According to r2SCAN+D3, cubic perovskite BaIrO3 has a m_spin(Ir) of 0.25 Bohr magnetons.